Computed values

Formula, Symmetry, Theory, Result
Ta2Ir3B5, Imm2, r²SCAN, cell volume V 219.2 Å³; number of atoms in the cell 20
cubic ordered Si0.5Sn0.5, "Fm-3m, no. 225", PBE, volume of the unit cell (8 atoms) 185.0 Å³